Simulation summary

r²SCAN predicts that In5AlP4As2 (P3m1) has a cell volume (Z = 1) of 308.1 Å³ and a volume per atom of 25.68 Å³.
r2SCAN+rVV10 predicts that Ag3TeI (Pmn21) has a cell volume of 281.4 Å³ and a number of atoms in the cell of 10.